ordered Ba0.5Ca0.5Ag2Ge2 (space group P4/nmm), 2 + 2 superlattice by PBEsol → enthalpy of formation -0.35 eV/atom
Hg2Cd2Se3Te (space group Pm), +0.75% biaxial strain in the (100) plane by PBEsol → lowest optical phonon frequency at Γ (imaginary shown as negative) 21.33 cm-1
Sr2Au4GeSb3 (space group P-4m2) by r²SCAN+rVV10 → L* value 75, CIELAB a* (+ red, − green) -4, b* (CIELAB color) 3, CIELAB chroma C* 4
ScCuSi (space group P-62m) by r2SCAN → Sc-3d N(EF) per eV per Sc atom 0.31, Cu-3d N(EF) per eV per Cu atom 0.043, Si-3p N(EF) per eV per Si atom 0.093
MnAuO3(100) surface (space group P21/m), 17.8 Å film by r²SCAN+rVV10 (remark: not the ground state; doubtful: it includes the strain energy of another functional's geometry) → surface energy γ 1.56 J/m^2
Zr3RhIr2 (space group Immm) by r2SCAN → density of states at the Fermi level with spin-orbit coupling 0.45 per eV per atom, cohesive energy including spin-orbit coupling 6.76 eV/atom
CoPt8Cu2 (space group C2/m) by r2SCAN → V/N 14.4 Å^3/atom
AgAuF4 (space group I4/mcm) by r2SCAN → occupation n_4d per Ag atom 9.9, occupied Ag 4d band center relative to the valence band maximum -0.68 eV, occupation n_5d per Au atom 8.7, occupied Au 5d band center relative to the valence band maximum -3.84 eV, occupation n_2p per F atom 5.6, occupied F 2p band center relative to the valence band maximum -4.30 eV